Simulation summary

## Hg₁₁Cd₁₂CoO₂₄ in C2/m
r2SCAN results
G: 13 GPa
Young's modulus: 37 GPa

## NH₄H₂PO₃ in P2₁/c
r2SCAN+rVV10 results
G: 11.0 GPa
Young's modulus: 27.8 GPa
Poisson's ratio: 0.27
density: 1.78 g/cc
bulk modulus: 18.7 GPa
universal anisotropic index: 0.72
experiment: density = 1.672 g/cm³ (monoclinic)

## Ni₆SiAs in P4/mmm
r2SCAN results
G: 95.1 GPa
Young's modulus: 250 GPa
Poisson's ratio: 0.31
density: 8.76 g/cc
bulk modulus: 221 GPa
universal anisotropic index: 0.12

## Nb₄Mo₅ in P3̄m1
r2SCAN results
G: 92.9 GPa
Young's modulus: 246 GPa
Poisson's ratio: 0.32
density: 9.48 g/cc
bulk modulus: 230 GPa
universal anisotropic index: 0.59